Simulation summary

r²SCAN+rVV10 gives Na3Dy3SnSe8 in #166 an electron mass (in the ab plane) of 0.19 m_e and an electron mass (along c) of 0.62 m_e.

r²SCAN+U predicts that SrBi4Fe5O15 in P1 has an electron mass (at 5° from a) of 0.75 m_e and an electron mass (at 3° from b) of 2.3 m_e.

r²SCAN+rVV10 gives IrPCl2 in #156 an electron mass (in the ab plane) of 0.67 m_e and an electron mass (along c) of 0.91 m_e.

r²SCAN predicts that HfTiSnO6 in P42nm has an electron mass (in the ab plane) of 2.4 m_e and an electron mass (along c) of 0.73 m_e.

r²SCAN+rVV10 predicts that CdRuCl6 in #12 has an electron mass (along c) of 8.6 m_e, an electron mass (along b) of 12 m_e and an electron mass (normal to the bc plane) of 13 m_e.

r²SCAN+rVV10 gives C10H9NO6 in P-1 an electron mass (at 2° from a) of 8.0 m_e and an electron mass (at 8° from [011]) of 38 m_e.

r²SCAN+rVV10 gives Rb2NbCl4F2 in #12 an electron mass (along b) of 8.7 m_e and an electron mass (along a) of 12 m_e.

r²SCAN+U+rVV10 gives Cs5RbZnCoO5 in #8 an electron mass (at 7° from [101]) of 0.43 m_e, an electron mass (along b) of 0.45 m_e and an electron mass (at 4° from [10−1]) of 0.59 m_e.

r²SCAN+rVV10 gives NaTlIn2Br4 in #10 an electron mass (at 7° from [101]) of 0.39 m_e, an electron mass (at 6° from [10−1]) of 0.41 m_e and an electron mass (along b) of 0.42 m_e.

r²SCAN predicts that Zn3Ga2(SeO3)6 in P21/c has an electron mass (at 7° from c) of 3.5 m_e, an electron mass (along b) of 8.7 m_e and an electron mass (at 7° from the normal to the bc plane) of 10 m_e.

r²SCAN+rVV10 gives C13H10BrF3N2O2 in #2 an electron mass (at 15° from the normal to the ac plane) of 3.9 m_e, an electron mass (at 16° from a) of 6.3 m_e and an electron mass (at 9° from the normal to the ab plane) of 25 m_e.

r²SCAN+rVV10 predicts that RuBr4 in #10 has an electron mass (at 7° from [101]) of 4.2 m_e, an electron mass (along b) of 8.3 m_e and an electron mass (at 3° from [10−1]) of 12 m_e.

r²SCAN+rVV10 predicts that Cs2PaNp2S6 in C2/m has an electron mass (at 9° from [101]) of 1.7 m_e, an electron mass (along b) of 3.2 m_e and an electron mass (along [10−1]) of 5.6 m_e.

r²SCAN predicts that LiAcOTe in P4/nmm has an electron mass (in the ab plane) of 0.31 m_e and an electron mass (along c) of 0.83 m_e.

r²SCAN+rVV10 predicts that K3Ba2NpS6 in #12 has an electron mass (along a) of 2.4 m_e.

r²SCAN gives CeAgNSe in #129 an electron mass (in the ab plane) of 8.1 m_e and an electron mass (along c) of 6.2 m_e.

r²SCAN+U gives Ca3CoNb2O9 in #14 an electron mass (at 2° from a) of 2.5 m_e, an electron mass (along b) of 3.1 m_e and an electron mass (at 2° from the normal to the ab plane) of 6.6 m_e.

r²SCAN predicts that Sc2SiO4(CO3) in P-1 has an electron mass (at 18° from [111]) of 2.8 m_e, an electron mass (at 16° from [1−1−1]) of 4.4 m_e and an electron mass (at 7° from [11−1]) of 16 m_e.

r²SCAN predicts that SrPb2UO8 in #65 has an electron mass (along c) of 0.45 m_e, an electron mass (along b) of 0.81 m_e and an electron mass (along a) of 2.7 m_e.

r²SCAN+rVV10 predicts that K2CeAg2Se4 in #12 has an electron mass (along b) of 9.3 m_e.

r²SCAN+U gives NiVO3 in P-1 an electron mass (at 22° from b) of 3.3 m_e, an electron mass (at 37° from c) of 5.2 m_e and an electron mass (at 32° from the normal to the bc plane) of 16 m_e.

r²SCAN+rVV10 predicts that LiRuCl6 in C2/m has an electron mass (at 2° from [101]) of 1.7 m_e, an electron mass (along b) of 8.3 m_e and an electron mass (at 3° from [10−1]) of 8.7 m_e.

r²SCAN gives Rb3CdPu2O9 in Cm an electron mass (along b) of 4.7 m_e and an electron mass (at 5° from the normal to the bc plane) of 18 m_e.

r²SCAN predicts that Lu6Si4O17 in P2/c has an electron mass (at 2° from c) of 0.48 m_e, an electron mass (at 2° from the normal to the bc plane) of 0.51 m_e and an electron mass (along b) of 0.52 m_e.